First-principles data

| Compound | Space group | Case | Functional | Remark | Result |
|---|---|---|---|---|---|
| Zr$_6$CoZn$_2$ | P-62m | - | r²SCAN | - | average Bader charge of Zr 0.80 e; average Bader charge of Co -1.99 e; average Bader charge of Zn -1.39 e |
| FeNi$_2$B | Pnma | - | r²SCAN | - | V$_{zz}$(Fe) -4.29 ×10²¹ V/m²; (V$_{xx}$ − V$_{yy}$)/V$_{zz}$ at the Fe site 0.45; V$_{zz}$(Ni) 1.59 ×10²¹ V/m²; (V$_{xx}$ − V$_{yy}$)/V$_{zz}$ at the Ni site 0.46; unsigned quadrupole coupling constant (QCC) of Ni 6.23 MHz; highest Ni NQR frequency 3.22 MHz |
| Sb(0001) on ZrO2(101) (tetragonal zirconia structure) | - | - | r²SCAN+rVV10 | this method failed a lab check: a work of adhesion's change between two substrates | work of separation 0.32 J/m2; work of adhesion (capped at twice the metal surface energy) 0.32 J/m2; Young's contact angle 86 deg |
| La2CuRhO6 | P21/c | - | r²SCAN | - | d$_{NN}$(Cu–O) 2.01 Å; d$_{NN}$(Rh–O) 2.02 Å; d$_{NN}$(La–O) 2.39 Å |
| Sc$_2$Ni$_3$Si$_5$ | Ibam | - | r²SCAN | - | shear modulus 69.5 GPa; elastic modulus 181 GPa; Poisson ratio 0.30; calculated density 4.87 g/cm3; bulk modulus (K) 152 GPa; universal elastic anisotropy (A$_U$) 0.32 |
| LaPt$_2$In$_7$ | I4/mmm | (101) slab, terminated by half a plane of In over In and In | r²SCAN | - | displacement of surface indium atoms away from the middle of the slab 0.08 Å |
| Sc2AuAl | P4/mmm | - | r²SCAN | - | unscreened Drude plasma energy 3.85 eV; smallest principal value of unscreened ħω_p 3.61 eV; ħω of the lowest plasmon 12.57 eV; percentage of solar radiation absorbed by an opaque slab 46 %; light transmittance τ$_v$ of a 10 nm layer 31 %; bandwidth of hyperbolic dispersion 0.00 eV |
| non-crystalline Ge$_{0.18}$Si$_{0.17}$Se$_{0.65}$ | - | - | a learned potential | - | mass density (ρ) 3.546 g/cm3; total atomic number density 30.865 atoms/nm³; mean coordination number (MCN) 2.686 |
| SrCuAgSi2 | I-4m2 | - | r²SCAN | - | optical reflectivity R at 450 nm 38 %; optical reflectivity R at 550 nm 37 %; optical reflectivity R at 633 nm 39 %; optical reflectivity R at 650 nm 40 % |
| C$_2$H$_4$N$_2$S$_2$ | P2$_1$/c | under 2 GPa pressure | r²SCAN+D4 | doubtful | m$_h$* (harmonic average over directions) 2.467 m_0 |
| ZrTa$_3$O$_6$ | R-3 | - | r²SCAN | - | effective mass of electrons 2.61 m_0 |
| NbRuTe | R-3m | - | r²SCAN+rVV10 | - | plasma frequency 2.58 eV; rms band velocity at the Fermi level 3.07 ×10⁵ m/s; ρλ 23.8 ×10⁻¹⁶ Ω m²; smallest principal plasma frequency 0.89 eV; maximum plasma frequency 3.09 eV; resistivity scaling figure of merit ρλ for the best axis 16.8 ×10⁻¹⁶ Ω m² |
| cesium sodium iron chloride double perovskite | - | applied [001]–[110] shear of +0.75% | revTPSS | - | magnetic moment 0.50 μ_B/atom |
| natisite-type lithium titanium silicate | - | electrons | r²SCAN with spin–orbit coupling | - | maximum power factor divided by relaxation time at 300 K 13 ×10¹⁰ W/(m K² s); maximum power factor divided by relaxation time at 600 K 19 ×10¹⁰ W/(m K² s); maximum power factor divided by relaxation time at 900 K 17 ×10¹⁰ W/(m K² s) |
| rock salt indium arsenide | Fm-3m | - | r²SCAN | - | optical reflectivity R at 450 nm 66 %; optical reflectivity R at 550 nm 59 %; optical reflectivity R at 633 nm 51 %; optical reflectivity R at 650 nm 50 % |
| YCu2Ga2 | P4/nmm | - | r²SCAN | doubtful: it includes the strain energy of another functional's geometry | E$_f$ -0.49 eV atom⁻¹ |